[r2SCAN] HfIrTa (Pmmn, no. 59): spectral extent of optical hyperbolicity = 0.00 eV, average interband ε₂ between 800 and 2500 nm = 47